DFT results

RbGaSiO4 [P31c] by DFT (r2SCAN) -> field gradient Vzz (Rb) -2.82 ×10²¹ V/m², field gradient's asymmetry (Rb) 0.00, quadrupole coupling size (Rb) 9.11 MHz, highest NQR line (Rb) 4.56 MHz, field gradient Vzz (Ga) 1.83 ×10²¹ V/m², field gradient's asymmetry (Ga) 0.00
La2IrPt3Si4 [P-4m2] by DFT (r2SCAN) -> field gradient Vzz (La) 4.67 ×10²¹ V/m², field gradient's asymmetry (La) 0.30, quadrupole coupling size (La) 23.3 MHz, highest NQR line (La) 4.94 MHz
TmAgGe [P-62m] by DFT (r2SCAN) -> field gradient Vzz (Ag) -1.62 ×10²¹ V/m², field gradient's asymmetry (Ag) 0.12
Rb4U5O16Cl2 [P21/c] by DFT (r2SCAN) -> field gradient Vzz (Cl) 4.92 ×10²¹ V/m², field gradient's asymmetry (Cl) 0.23, quadrupole coupling size (Cl) 9.71 MHz, highest NQR line (Cl) 4.90 MHz
YPdBC [P4/nmm] by DFT (r2SCAN) -> field gradient Vzz (Y) -1.02 ×10²¹ V/m², field gradient's asymmetry (Y) 0.00, field gradient Vzz (Pd) 15.4 ×10²¹ V/m², field gradient's asymmetry (Pd) 0.00, quadrupole coupling size (Pd) 245 MHz, highest NQR line (Pd) 73.6 MHz
RbNaNpCl6 [P-31c] by r²SCAN+U -> field gradient Vzz (Rb) -1.06 ×10²¹ V/m², field gradient's asymmetry (Rb) 0.00, quadrupole coupling size (Rb) 3.41 MHz, highest NQR line (Rb) 1.70 MHz, field gradient Vzz (Na) 0.131 ×10²¹ V/m², field gradient's asymmetry (Na) 0.00
Sr8RhAu2 [C2/m] by DFT (r2SCAN) -> field gradient Vzz (Rh) -2.76 ×10²¹ V/m², field gradient's asymmetry (Rh) 0.46
C14H16N2O6Zn [P21/c] by r²SCAN+rVV10 -> field gradient Vzz (N) -7.26 ×10²¹ V/m², field gradient's asymmetry (N) 0.24, quadrupole coupling size (N) 3.59 MHz, highest NQR line (N) 2.90 MHz, field gradient Vzz (Zn) -3.32 ×10²¹ V/m², field gradient's asymmetry (Zn) 0.14
Hf3PtCu2Zn3 [P-62m] by DFT (r2SCAN) -> field gradient Vzz (Hf) -5.58 ×10²¹ V/m², quadrupole coupling size (Hf) 455 MHz, highest NQR line (Hf) 96.1 MHz, field gradient Vzz (Cu) 3.22 ×10²¹ V/m², field gradient's asymmetry (Cu) 0.00
LiNb2B6 [P6/mmm] by DFT (r2SCAN) -> field gradient Vzz (Li) 0.01 ×10²¹ V/m², field gradient Vzz (Nb) 5.45 ×10²¹ V/m², field gradient's asymmetry (Nb) 0.00, quadrupole coupling size (Nb) 42.2 MHz, highest NQR line (Nb) 7.03 MHz, field gradient Vzz (B) 0.63 ×10²¹ V/m²
Zn2FeTa2O8 [C2/c] by r²SCAN+U -> field gradient Vzz (Zn) 6.79 ×10²¹ V/m², field gradient's asymmetry (Zn) 0.33, quadrupole coupling size (Zn) 20.0 MHz, highest NQR line (Zn) 5.88 MHz, field gradient Vzz (Fe) 16.6 ×10²¹ V/m², field gradient's asymmetry (Fe) 0.04
La3Pt4Ge2 [C2/m] by DFT (r2SCAN) -> field gradient Vzz (Ge) 5.94 ×10²¹ V/m², field gradient's asymmetry (Ge) 0.28, quadrupole coupling size (Ge) 28.2 MHz, highest NQR line (Ge) 4.66 MHz
CaHgGe [P63mc] by DFT (r2SCAN) -> field gradient Vzz (Ca) 0.44 ×10²¹ V/m², field gradient's asymmetry (Ca) 0.00, quadrupole coupling size (Ca) 0.435 MHz, highest NQR line (Ca) 0.093 MHz, field gradient's asymmetry (Ge) 0.00
Sc2CoGa8 [P4/mmm] by DFT (r2SCAN) -> field gradient Vzz (Sc) -0.26 ×10²¹ V/m², field gradient's asymmetry (Sc) 0.00, quadrupole coupling size (Sc) 1.40 MHz, highest NQR line (Sc) 0.299 MHz, field gradient Vzz (Co) 0.54 ×10²¹ V/m², field gradient's asymmetry (Co) 0.00
ScZn2 [Imma] by DFT (r2SCAN) -> field gradient Vzz (Sc) -2.04 ×10²¹ V/m², field gradient's asymmetry (Sc) 0.16, quadrupole coupling size (Sc) 10.8 MHz, highest NQR line (Sc) 2.31 MHz, field gradient Vzz (Zn) 6.06 ×10²¹ V/m², field gradient's asymmetry (Zn) 0.01
RaTeO3 [P21/m] by DFT (r2SCAN) -> field gradient Vzz (Ra) -13.9 ×10²¹ V/m², field gradient's asymmetry (Ra) 0.20, field gradient Vzz (Te) -41.9 ×10²¹ V/m², field gradient's asymmetry (Te) 0.04